Calculated properties

Compound	Symmetry	System	Theory	Remark	Result	experiment
Hf4C2SbAs	P-6m2	-	r2SCAN	-	volume-normalised absorption cross-section of a small spherical particle in water over 400–700 nm 18 μm²/μm³; volume-normalised absorption cross-section of a small spherical particle in water over 700–1350 nm 5.3 μm²/μm³	-
Ga2SeS2	I41md, no. 109	-	r2SCAN+rVV10	-	NN Ga–S separation 2.28 Å; NN Ga–Se separation 2.35 Å	-
Fe5Ni4	I4/mmm, no. 139	-	r2SCAN	-	DOS at EF 0.43 per eV per atom	-
ZnHg2Cu3	P-3m1, no. 164	-	mTASK	-	average DOS within approximately ±0.2 eV of the Fermi level 0.210 states/eV per atom	-
La3Ga5ZrO14	P321	-	r2SCAN shifted to the HSE06 gap	-	zero-frequency electronic refractive index 1.90; ε∞ 3.62; RI at 589 nm 1.93; long-wavelength birefringence 0.026; refractive-index anisotropy at 589 nm 0.027; reciprocal dispersive power 44	-
film of In6S7 (001) on MgB4 (100)	-	-	r2SCAN+rVV10	-	work per unit area to separate the interface into two free surfaces 0.55 J m-2; smallest cross-interface atomic separation 1.97 Å	-
MgGa12	Im-3, no. 204	-	r2SCAN	-	magnesium electric field gradient (Vzz) 0.00 ×10²¹ V/m²; gallium electric field gradient (Vzz) 1.79 ×10²¹ V/m²; asymmetry parameter of the electric field gradient at Ga 0.40; modulus of the gallium nuclear quadrupole coupling e²Qq/h 7.39 MHz; highest Ga NQR frequency 3.79 MHz	-
La2ScAu3Ga4	P-4m2, no. 115	-	r2SCAN	-	plasma energy 3.66 eV; rms band velocity at the Fermi level 4.55 ×10⁵ m/s; ρ0λ product 18.1 ×10⁻¹⁶ Ω m²; minimum plasma frequency 2.44 eV; largest principal plasma frequency 4.14 eV; ρ0λ along the best axis 14.9 ×10⁻¹⁶ Ω m²	-
NbAl3	Pmm2, no. 25	-	rSCAN	doubtful: it includes the strain energy of another functional's geometry	formation energy -0.27 eV/atom	NbAl3 (I4/mmm): formation enthalpy -28.4 kcal/mol (298 K)
CaLaCu3	Cmcm, no. 63	-	r2SCAN	-	modulus of the lanthanum nuclear quadrupole coupling e²Qq/h 9.93 MHz; highest La NQR frequency 2.11 MHz	-
Ca4OCl6	P63mc, no. 186	p-type carriers	r2SCAN+SOC	The holes are so heavy that they may hop rather than move in bands, which the calculation assumes	S (600 K, doping 1e+18 cm⁻³) 817 uV/K; S (600 K, doping 1e+19 cm⁻³) 619 uV/K; S (600 K, doping 1e+20 cm⁻³) 421 uV/K; S (600 K, doping 1e+21 cm⁻³) 225 uV/K	-
Ca2Pt4Ge3Si	P-4m2, no. 115	-	r2SCAN	-	volume 18.4 Å³/atom	-